ZnGaON [Pca2₁, no. 29], (110) face, outermost layer GaN, subsurface GaN, from the bulk band edges by DFT-r2SCAN -> surface ionization potential 6.19 eV
Ba₃P₁₄ [P2₁/c, no. 14], (010) face, outermost layer a half layer of Ba, subsurface P, from the bulk band edges by DFT-r2SCAN -> surface ionization potential 4.10 eV
TeSe₂ [R3̄m, no. 166], two-dimensional structure, 3 layers thick by HSE06+D3 -> surface ionization potential 5.77 eV
Ba5Mo2N7 [P-1], (001) surface, ending in MoN over BaN, from the bulk band edges by DFT-HSE06 -> surface ionization potential 3.58 eV
Gd₂GeO₅ [P2₁/c, no. 14], (101̄) face, outermost layer O, subsurface O and O, from the bulk band edges by DFT-HSE06 -> surface ionization potential 7.41 eV
half-Heusler YPtSb, (100) face, outermost layer Pt, subsurface YSb, from the bulk band edges by DFT-r2SCAN -> surface ionization potential 4.19 eV
ordered RbCl₀.₈I₀.₂ [C2/m, no. 12], (100) face, film thickness 13.6 Å by vdW-DF2 -> surface ionization potential 4.73 eV
β-Ni₂As₂O₇, (110) face, outermost layer 2 O, subsurface Ni, from the bulk band edges by r²SCAN+U -> surface ionization potential 8.12 eV
beta-MgMoO₄ [C2/m, no. 12], (110) face, outermost layer O, subsurface O and Mg, from the bulk band edges by DFT-HSE06 -> surface ionization potential 8.02 eV
Ta₂RuNiSi₂ [R3m, no. 160], (112̄0) face, film thickness 4.1 Å by DFT-PBEsol -> surface ionization potential 4.39 eV
CaReO₄Cl·2H₂O [Cmcm, no. 63], (001) face, outermost layer 2 H, subsurface 2 O, from the bulk band edges by DFT-r2SCAN -> surface ionization potential 7.39 eV
Ba₃BiRuIrO₉ [Cc, no. 9], (110) face, outermost layer a half layer of Ba₂Bi₂, subsurface O and 2 O, from the bulk band edges by DFT-HSE06 -> surface ionization potential 3.76 eV
Ag₂ZnGeTe₄ [I4̄, no. 82], (110) face, outermost layer AgGeTe₂, subsurface Te, from the bulk band edges by r²SCAN+rVV10 -> surface ionization potential 4.88 eV
ScIn(BO₃)₂ [R3̄, no. 148], (101̄7) face, outermost layer a half layer of InO₂, subsurface BO, from the bulk band edges by DFT-r2SCAN -> surface ionization potential 7.49 eV
AlCl₃ [C2/m, no. 12], (110) face, outermost layer Cl, subsurface Cl and Al, from the bulk band edges by r²SCAN+rVV10 -> surface ionization potential 9.02 eV
rutile-like CoC₄N₆, (100) face, outermost layer N (out of 3 N), subsurface a half layer of C, 2 N (out of 3 N) and Co, from the bulk band edges by DFT-HSE06 -> surface ionization potential 7.74 eV
SrNiF₄, slab model of the (010) surface, about 7 Å thick, orientation given in the ordered crystal's axes, with bromine in place of the outermost fluorine by HSE12s -> ionization potential 8.13 eV
RaAgSF [P4/nmm, no. 129], (100) face, film thickness 4.3 Å by DFT-PBEsol -> surface ionization potential 3.97 eV
CuCd₂GaSe₄ [I4̄2m, no. 121], (001) face, outermost layer a half layer of Cd, subsurface 2 Se, from the bulk band edges by DFT-HSE06 -> surface ionization potential 5.40 eV
SrGaH₅ [Pnma, no. 62], (001) face, outermost layer Sr, subsurface 2 H, from the bulk band edges by DFT-HSE06 -> surface ionization potential 5.10 eV
BeCdGe₂As₄ [I4̄, no. 82], (001) face, outermost layer a half layer of CdGe, subsurface 2 As, from the bulk band edges by DFT-HSE06 -> surface ionization potential 4.48 eV
wolframite-type ScTaO₄, (001) face, outermost layer O, subsurface O and ScTa, from the bulk band edges by DFT-r2SCAN -> surface ionization potential 7.47 eV
Ag2In2SiS6 [Cc], (010) surface, ending in S (out of SiS4) over SiS3 (out of SiS4) and Ag, from the bulk band edges by DFT-r2SCAN -> surface ionization potential 6.37 eV
CuGaTeSe [Cc, no. 9], (111̄) face, outermost layer Se, subsurface Ga, from the bulk band edges by r²SCAN+rVV10 -> surface ionization potential 5.04 eV
ZnBeSe₂ [Cm, no. 8], (113̄) face, outermost layer ZnBeSe, subsurface Se, from the bulk band edges by DFT-HSE06 -> surface ionization potential 6.17 eV
SiNF [Pca21], (010) surface by DFT-r2SCAN -> surface ionization potential 8.72 eV
In₃GeO₆ [Cmc2₁, no. 36], (110) face by DFT-r2SCAN -> surface ionization potential 5.63 eV
GaTi₂V₂Se₈ [Imm2, no. 44], (110) face, outermost layer 4 Se, subsurface TiV, from the bulk band edges by DFT-HSE06 -> surface ionization potential 6.02 eV
MgAl₂S₄ [Pnma, no. 62], (100) face, outermost layer Mg, subsurface 2 S, from the bulk band edges by DFT-HSE06 -> surface ionization potential 7.33 eV
Ca₂MgSi₂O₇ [P2₁/c, no. 14], (101̄) face, outermost layer a half layer of O, subsurface Ca, a half layer of O and Mg, from the bulk band edges by DFT-HSE06 -> surface ionization potential 6.62 eV
Rb₂CdF₂Cl₂, slab model of the (100) surface, about 9 Å thick, orientation given in the ordered crystal's axes, with copper in place of the outermost cadmium by DFT-HSE06 -> ionization potential 7.02 eV
stannite Cu₂ZnGeS₄, (001) face, outermost layer a half layer of Cu, subsurface 2 S, from the bulk band edges by DFT-HSE06 -> surface ionization potential 5.30 eV